{"formula": "K4BeAs2", "sg": "R-3m", "xc": "PBE", "mass density [g cm⁻³]": 2.13, "ΔE vs. competing phases [meV per atom]": -60, "E_coh per atom [eV/atom]": 2.30}
{"formula": "trigonal LuRh3In2", "sg": "P-3m1, #164", "xc": "r²SCAN", "mass density [g cm⁻³]": 11.60, "E_coh per atom [eV/atom]": 5.00, "total DOS at the Fermi energy [per eV per atom]": 0.45}
{"formula": "Sr3Cu5O10", "sg": "P-1", "xc": "r²SCAN", "mass density [g cm⁻³]": 4.96, "ΔE vs. competing phases [meV per atom]": 9, "E_coh per atom [eV/atom]": 4.52, "total DOS at the Fermi energy [per eV per atom]": 0.10}
{"formula": "hexagonal Hf2TaB6", "sg": "P63/mmc, #194", "xc": "r²SCAN", "mass density [g cm⁻³]": 11.60, "E_coh per atom [eV/atom]": 7.38, "total DOS at the Fermi energy [per eV per atom]": 0.15}
{"formula": "rhombohedral Li3MgPd4Bi2", "sg": "R3m, #160", "xc": "r²SCAN", "mass density [g cm⁻³]": 8.58, "ΔE vs. competing phases [meV per atom]": 93, "E_coh per atom [eV/atom]": 3.18, "total DOS at the Fermi energy [per eV per atom]": 0.39}
{"formula": "Ca3Cu2O4Br2", "sg": "I4/mmm", "xc": "PBE", "mass density [g cm⁻³]": 4.02, "ΔE vs. competing phases [meV per atom]": -1, "E_coh per atom [eV/atom]": 4.41, "total DOS at the Fermi energy [per eV per atom]": 0.14}
{"formula": "tetragonal lithium calcium germanate", "sg": "I-42m, #121", "xc": "r²SCAN", "mass density [g cm⁻³]": 3.66, "ΔE vs. competing phases [meV per atom]": -15, "E_coh per atom [eV/atom]": 5.01}
{"formula": "trigonal sodium hexabromoplatinate", "sg": "P-31m, #162", "xc": "r2SCAN+rVV10", "mass density [g cm⁻³]": 4.87, "ΔE vs. competing phases [meV per atom]": 121, "E_coh per atom [eV/atom]": 2.79}
{"formula": "hexagonal lithium sodium carbonate", "sg": "P-6, #174", "xc": "r²SCAN", "mass density [g cm⁻³]": 2.32, "ΔE vs. competing phases [meV per atom]": -2, "E_coh per atom [eV/atom]": 5.08}
{"formula": "AcAu", "sg": "Cmcm", "xc": "r²SCAN", "mass density [g cm⁻³]": 11.49, "ΔE vs. competing phases [meV per atom]": -92, "E_coh per atom [eV/atom]": 4.37, "total DOS at the Fermi energy [per eV per atom]": 0.61}
{"formula": "GeTe", "sg": "P63mc", "xc": "optB86b-vdW", "mass density [g cm⁻³]": 5.95, "measured": "GeTe (R3m): density 6.19 g/cm³ (298 K)"}
{"formula": "Hg2GaWO6", "sg": "Imm2", "case": "no spin", "xc": "r²SCAN", "mass density [g cm⁻³]": 9.19, "E_coh per atom [eV/atom]": 4.36}
{"formula": "cubic PbVO3", "sg": "Pm-3m, #221", "xc": "r²SCAN", "mass density [g cm⁻³]": 8.75, "ΔE vs. competing phases [meV per atom]": 69, "E_coh per atom [eV/atom]": 5.29, "total DOS at the Fermi energy [per eV per atom]": 0.30}
{"formula": "double perovskite Sr2NiIrO6", "sg": "P21/c, #14", "xc": "PBE", "mass density [g cm⁻³]": 6.99, "ΔE vs. competing phases [meV per atom]": 13, "E_coh per atom [eV/atom]": 5.04}
{"formula": "rhombohedral CoAl(BO3)2", "sg": "R-3, #148", "xc": "r²SCAN", "mass density [g cm⁻³]": 4.29, "E_coh per atom [eV/atom]": 6.19}
{"formula": "hexagonal BaPt2Cd7", "sg": "P6/mmm, #191", "xc": "r²SCAN", "mass density [g cm⁻³]": 9.62, "ΔE vs. competing phases [meV per atom]": 93, "E_coh per atom [eV/atom]": 2.40, "total DOS at the Fermi energy [per eV per atom]": 0.31}